DFT results

[TASK] Ag1 Cu1 F6 (R3̄): maximum site-projected spin moment = 0.094 μB